DFT results

M'-yttrium orthotantalate (space group No. 13) by MACE-MPA-0+D3(BJ) (machine-learned potential) → unit cell volume 149.3 Å³, number of formula units Z 2
hexagonal Zr2GeN (space group No. 194) by SevenNet-l3i5 (machine-learned potential) → unit cell volume (Z = 2) 127.2 Å³, volume per atom 15.90 Å³
tetragonal ScTiPd2 (space group No. 123) by r²SCAN+rVV10 → unit cell volume 66.84 Å³, number of formula units Z 1
CuIn4 (space group I4/mmm) by DFT-PBE → unit cell volume (10 atoms) 236.0 Å³
monoclinic PbZn16Ti7O32 (space group No. 5) by r²SCANh → unit cell volume (112 atoms) 1219 Å³
monoclinic Zr5VC6 (space group No. 12) by DFT-PBEsol → unit cell volume (Z = 2) 288.7 Å³, volume per atom 12.03 Å³
rhombohedral CoAl(BO3)2 (space group No. 148) by DFT-PBE → unit cell volume (hexagonal axes) 243.6 Å³, number of formula units Z 3
monoclinic Sr2RuIO6 (space group No. 14) by DFT-r2SCAN → unit cell volume 292.4 Å³, number of atoms in the cell 20
Zr2BP (space group Cmcm) by MS1 → unit cell volume (Z = 4) 262.3 Å³
tetragonal YCu2GaGe (space group No. 129) by DFT-r2SCAN → unit cell volume 166.2 Å³, number of atoms in the cell 10
Mg3PCl3 (space group Pm) by vdW-DF2 → unit cell volume 196.9 Å³, number of atoms in the cell 7
monoclinic Au2In2S3Te (space group No. 5) by SG4 → unit cell volume 399.5 Å³, number of formula units Z 2
Sc3Li4Si4 (space group Immm) by GAM → unit cell volume (22 atoms) 326.8 Å³, volume per atom 14.86 Å³
monoclinic SrCaAg3In (space group No. 8) by DFT-r2SCAN → unit cell volume (Z = 2) 303.7 Å³
Na8Cu3V2O10 (space group Cm) by PBE+U → unit cell volume (Z = 2) 671.1 Å³
Ga2AlPSb2 (space group P3m1) by DFT (LDA) → unit cell volume (Z = 1) 151.4 Å³, volume per atom 25.23 Å³
Ba2CuGaS4 (space group Fddd) by DFT-PBE → unit cell volume 1605 Å³, number of formula units Z 8
rhombohedral NaLiTaNbO6 (space group No. 146) by SevenNet-0 (machine-learned potential) → unit cell volume (hexagonal axes) 354.4 Å³, number of formula units Z 3
triclinic Al2B2AsP2Sb (space group No. 1) by SevenNet-0 (machine-learned potential) → unit cell volume 145.4 Å³, number of atoms in the cell 8
tetragonal Al5P4As (space group No. 119) by DFT-PBEsol → unit cell volume 418.7 Å³, number of atoms in the cell 20
FeHP2O7 (space group P21/c) by r²SCAN+U → unit cell volume 499.0 Å³, number of atoms in the cell 44
trigonal GaBNAs (space group No. 156) by MACE-MPA-0 (machine-learned potential) → unit cell volume 52.95 Å³, number of formula units Z 1
monoclinic YMo2SbO9 (space group No. 15) by r²SCAN+rVV10 → unit cell volume 1584 Å³, number of atoms in the cell 104
monoclinic CdAl4Se7 (space group No. 15) by DFT-r2SCAN → unit cell volume (Z = 4) 1268 Å³